* FrMgSbTe3 in P21/m: r2SCAN+rVV10 occupation n_5s per Sb atom 1.9, occupied Sb 5s band center relative to the valence band maximum -8.29 eV, occupation n_5p per Sb atom 2.7, occupation n_5s per Te atom 1.9, occupied Te 5s band center relative to the valence band maximum -10.43 eV, occupation n_5p per Te atom 4.8